Computed values

DFT (r2SCAN) predicts that a neutral missing calcium atom in triclinic Ca(PF6)F [P-1] (μ_Ca at the Ca-rich limit) has a net moment change of 0.0 μ_B.
r2SCAN+U gives a neutral missing cobalt atom in triclinic BaCoP2O7 [P-1] (μ_Co at the Co-rich limit) a net moment change of 3 μ_B.
DFT (r2SCAN) gives a neutral missing barium atom in rhombohedral Ba3W2O9 [R-3c] (μ_Ba at the Ba-rich limit) a net moment change of 0.0 μ_B.
r2SCAN+U gives a neutral Ni vacancy in BaNi2(PO4)2 [R-3] (Ni-rich) a net moment change of 0.0 μ_B.